DFT results

intermetallic VCoAl (Cmcm, orthorhombic)
functional: DFT-r2SCAN
energy above hull: 48 meV/atom
cohesive energy: 4.70 eV/atom
states at Fermi level: 0.43 per eV per atom
unenhanced Sommerfeld coefficient: 3.06 mJ/(mol K²)
density: 6.27 g/cm³